Formula; Space group; Theory; Small-sphere absorption in water over the 400–700 nm range [μm²/μm³]; Small-sphere absorption in water over the 700–1350 nm range [μm²/μm³]
Pt6AgB3; Cm; r2SCAN; 16; 4.6
NiRh₃Ge₄; #6; r2SCAN; 12; 3.8
La3Rh2Ag2Ge4; Immm; r2SCAN; 17; 6.7
Ni5Ga3Sn2; Cmcm; r2SCAN; 18; 7.3
LaCu₂Si; #166; r2SCAN; 22; 7.0
SrPtSi; #198; r2SCAN; 17; 5.9
La₃YBi₄; #65; r²SCAN+rVV10; 11; 4.5
YZr₅Zn₆; #71; r2SCAN; 14; 4.5
Ti₈In₂C₃N₃; #164; r2SCAN; 16; 4.6
BaRuAl₃; #221; r2SCAN; 9.3; 4.7
Pt2TaGa; P63/mmc; r2SCAN; 7.1; 4.0
Mg6Cu7; R-3m; r2SCAN; 17; 2.5
La₂Pt₄GaAl; #164; r2SCAN; 19; 6.6
Ba₄YNb₃O₁₂; #229; r2SCAN; 1.2; 17
Ba₃Au₂Zn₂; #71; r2SCAN; 39; 6.1
CuSc6S4; Cmcm; r2SCAN; 31; 7.0
LaMg₂PtIn; #107; r2SCAN; 23; 4.9
V₂FePt₂; #12; r2SCAN; 11; 3.8
K₂LiCdF₆; #225; r2SCAN; 13; 17
ThCu₂Si₂; #139; r2SCAN; 11; 5.5
Ti₃W₂MoB₄; #38; r2SCAN; 11; 4.5
WPt₁₂Zn₃; #123; r2SCAN; 11; 2.9
Ti5GaSb2; I4/mcm; r2SCAN; 16; 6.2
ZrIn₂; #65; r2SCAN; 12; 4.8
Rh₅Ir₂Pt; #139; r2SCAN; 6.7; 1.5
MgNbPd2; P4/mmm; r2SCAN; 18; 4.0
CaYGa6; Pmm2; r2SCAN; 11; 3.1
YAg₆O₈Cl; #225; r2SCAN; 17; 12
ScPtAu2; I-4m2; r2SCAN; 10; 4.4
Mo4Zn5; I4/mmm; r2SCAN; 9.6; 3.5
FePd2Pt5; I4/mmm; r2SCAN; 11; 2.3
TiSnSe₂; #166; r2SCAN; 23; 7.2